Calculations on urea phase IV (CH4N2O) (at a pressure of 0.5 GPa) with LDA (remark: doubtful) yield a conduction-band effective mass of 3.78 m₀.
With r2SCAN+rVV10, we obtain for lizardite-2H1 (H4Mg3O9Si2) a conduction-band effective mass of 0.52 m₀.
With r2SCAN+U, we obtain for NiO6Pt3 (Cmmm) a conduction-band effective mass of 1.10 m₀.
Calculations on BaHIS (P6_3mc) with r2SCAN+rVV10 yield a conduction-band effective mass of 0.76 m₀.
Calculations on Rb2Li2ZrSe4 (C222) with TASK yield a conduction-band effective mass of 1.71 m₀.
Calculations on In2P2Sr (P2_1/m) with r2SCAN+rVV10 yield a conduction-band effective mass of 0.29 m₀.
With r2SCAN, we obtain for BBa3O3P (P6_3/mmc) a conduction-band effective mass of 1.00 m₀.
Calculations on C10H14Cl6N4Sn (P-1) with r2SCAN+rVV10 yield a conduction-band effective mass of 1.70 m₀.
Calculations on C3H9Br2ITe (C2/c) with HSE06 (remark: doubtful) yield a conduction-band effective mass of 4.21 m₀.
Calculations on Cl6HfTi (P-31c) with r2SCAN+U+rVV10 yield a conduction-band effective mass of 5.80 m₀.
Calculations on Bi2Ca2SeSr2 (I4/mmm) with r2SCAN+rVV10 yield a conduction-band effective mass of 0.15 m₀.
With r2SCAN, we obtain for MgO (Ibam) a conduction-band effective mass of 0.41 m₀.
With PBEsol, we obtain for H4PtSr2 (I4/mmm) a conduction-band effective mass of 0.38 m₀.
With r2SCAN, we obtain for Bi3SnO7 (C2221) a conduction-band effective mass of 4.10 m₀.
Calculations on BaCa2Sb2 (P-3m1) with r2SCAN+rVV10 yield a conduction-band effective mass of 0.56 m₀.
Calculations on In3Ga2Al2P7 (I-4m2) with r2SCAN yield a conduction-band effective mass of 0.32 m₀.
With r2SCAN+D3(BJ), we obtain for Ge3S8Sn (C2/m) (remark: doubtful) a conduction-band effective mass of 0.43 m₀.
Calculations on Br2F4K2Ru (C2/m) with r2SCAN yield a conduction-band effective mass of 14.00 m₀.
Calculations on Na3O2S2V (Pbca) with r2SCAN yield a conduction-band effective mass of 19.00 m₀.
With r2SCAN+rVV10, we obtain for NaNp2Rb3Se6 (C2/m) a conduction-band effective mass of 37.00 m₀.
With HSE06, we obtain for Al2BGa2P5 (R3m) a conduction-band effective mass of 0.23 m₀.
Calculations on AsBeCaH (P3m1) with PBEsol+D3(BJ) yield a conduction-band effective mass of 0.66 m₀.
Calculations on Gd2N4U (Pbam) with r2SCAN yield a conduction-band effective mass of 3.30 m₀.
Calculations on Ba4InSbO8 (Cmmm) with r2SCAN yield a conduction-band effective mass of 0.43 m₀.
With r2SCAN+rVV10, we obtain for AsNa6PS8 (Pm) (remark: doubtful) a conduction-band effective mass of 1.98 m₀.
With HSE06, we obtain for Mg2TaN3 (C2/c) (+1.5% uniaxial strain along [010], other dimensions held) a conduction-band effective mass of 0.58 m₀.
With r2SCAN+rVV10, we obtain for FO3Re (P2/c) a conduction-band effective mass of 4.20 m₀.
Calculations on Rb3AlSb2 (Ibam) with r2SCAN+rVV10 yield a conduction-band effective mass of 0.19 m₀.
Calculations on AsO6SbSr (P312) with optPBE-vdW yield a conduction-band effective mass of 0.43 m₀.
Calculations on Br2CLu2 (R-3m) with r2SCAN+rVV10 yield a conduction-band effective mass of 0.50 m₀.
With r2SCAN+rVV10, we obtain for K3LaS6U2 (C2/m) a conduction-band effective mass of 0.34 m₀.
Calculations on Cd2MgTe6Zn3 (Pmm2) with r2SCAN yield a conduction-band effective mass of 0.12 m₀.